First-principles data

Within LDA, tetragonal RbCsGeCl₄ in I4mm is found to have a calculated minimum vertical band gap of 1.181 eV. the tetragonal Be₂SrPAs(100) surface in I4mm (3.7 Å thin film) was studied in HSE03 (remark: doubtful: the cells may differ in a second way, such as a distortion that only some of them made, so their differences needn't come from the stated change), where its calculated minimum vertical band gap equals 1.906 eV. Within HSE06, Sc6WO12 in R-3 is found to have a calculated minimum vertical band gap of 4.828 eV. Within TASK, cubic BiAuBa₂ in Fm3̄m (using the Ba₂AuSb cell parameters) is found to have a calculated minimum vertical band gap of 1.662 eV. Within r2SCAN, trigonal SnAlO₃ in P3̄1m is found to have a calculated minimum vertical band gap of 2.636 eV. Within r2SCAN, orthorhombic GeSiO₄ in P222₁ is found to have a calculated minimum vertical band gap of 5.320 eV. AgInTe2 in I-42d (-1.6% biaxial strain in the (100) plane) was studied in evGW0@r2SCAN, where its calculated minimum vertical band gap equals 0.923 eV. As measured, unstrained AgInTe2 (I-42d) has a smallest direct gap of 1.12 eV (300 K, absorption). Mg2CdSnS4 in R3m (on the lattice of Mg2CdZnS4) was studied in HSE06, where its calculated minimum vertical band gap equals 2.124 eV. Within mBJ, triclinic Pb₃MgTeS₂Se in P1 is found to have a calculated minimum vertical band gap of 1.738 eV. Within r2SCAN+D3(BJ)-ATM, triclinic C₂H₆N₁₀S₂ in P1̄ (under 1.5 GPa pressure) is found to have a calculated minimum vertical band gap of 2.426 eV. Within HISS, the orthorhombic ZnCdS₂(110) surface in Pmc2₁ (6.8 Å thin film) is found to have a calculated minimum vertical band gap of 3.413 eV. Within DSH, triclinic C₇H₃ClN₂O₂ in P1̄ (under 3 GPa pressure) is found to have a calculated minimum vertical band gap of 4.920 eV. monoclinic Ga₂Na₂SSe₃ in C2 was studied in HISS, where its calculated minimum vertical band gap equals 3.563 eV, its orientationally averaged effective hole mass (harmonic average) equals 0.572 m0, its G_VRH equals 13.15 GPa, its VRH Young's modulus equals 35.09 GPa, its Voigt-Reuss-Hill Poisson ratio ν_VRH equals 0.334 and its polycrystalline P-wave velocity equals 3.764 km s⁻¹. Within RS-DDH, hexagonal CdSnSeTe in P6₃mc (using the SnZnSeTe cell parameters) is found to have a calculated minimum vertical band gap of 1.056 eV. GaN in R3m (on the lattice of AlN) was studied in HSE06, where its calculated minimum vertical band gap equals 3.767 eV. As measured, unstrained GaN (2H, P63mc) has a band gap of 3.4 eV. trigonal RhKO₂ in P3̄m1 was studied in OFR2, where its calculated minimum vertical band gap equals 1.753 eV. monoclinic Ga₂Al₃InN₆ in Cm (+3% (001) biaxial strain, out-of-plane dimension fixed) was studied in PBEsol, where its calculated minimum vertical band gap equals 1.947 eV. pyrochlore Lu2Ti2O7 in Fd-3m (at 6 GPa) was studied in PBEsol, where its calculated minimum vertical band gap equals 2.619 eV. Within GW (G0W0 from HSE06), SnBrI in Pnma (+1.5% biaxial strain in the (001) plane) is found to have a calculated minimum vertical band gap of 3.667 eV. KLiCd3O4 in Cm (on the lattice of KLiZn3O4) was studied in GW (G0W0 from r2SCAN), where its calculated minimum vertical band gap equals 2.102 eV. Within HSE06+D3(BJ), triclinic C₂₅H₂₀BrNO₃ in P1 is found to have a calculated minimum vertical band gap of 4.238 eV. rhombohedral Al₂Cd₃Te₆ in R3 (using the Zn₃Al₂Te₆ cell parameters) was studied in HISS, where its calculated minimum vertical band gap equals 2.616 eV. Ca2ZrSnO6 in Pmm2 (on the lattice of Pb2ZrSnO6) was studied in evGW@r2SCAN, where its calculated minimum vertical band gap equals 5.484 eV. Within r2SCAN, rhombohedral SrSiF in R3̄m is found to have a calculated minimum vertical band gap of 1.379 eV. Within DD-PBE0, K2TlVSe4 in I-42m (-1% uniaxial strain along [001]) is found to have a calculated minimum vertical band gap of 2.470 eV. Within r2SCAN+D3(BJ), C31H27NO in P1 (-1.2% biaxial strain in the (100) plane) is found to have a calculated minimum vertical band gap of 2.166 eV. Within HSEsol, rhombohedral SnBaTe₂ in R3̄m is found to have a calculated minimum vertical band gap of 1.713 eV. Within N12, Li2TeCl6 in P-31m (+3% uniaxial strain along [1-100]) is found to have a calculated minimum vertical band gap of 2.866 eV. monoclinic Cd₂MgTe₃ in Cc (+1% [010] uniaxial strain, lateral dimensions fixed) was studied in HSE06, where its calculated minimum vertical band gap equals 2.029 eV, its orientationally averaged effective hole mass (harmonic average) equals 0.299 m0, its strain energy Es equals 0.528 meV atom⁻¹ and its stress along the uniaxial loading direction (positive for tension) equals 0.605 GPa. Within PBEsol, monoclinic Sr₆TeS₄Se in C2/m (under 1 GPa pressure) is found to have a calculated minimum vertical band gap of 2.291 eV. tetragonal Rb₄SeTe in P4/mmm (using the K₄SeTe cell parameters) was studied in HSE06, where its calculated minimum vertical band gap equals 2.883 eV. hafnon (HfSiO₄) was studied in mTASK, where its calculated minimum vertical band gap equals 7.426 eV.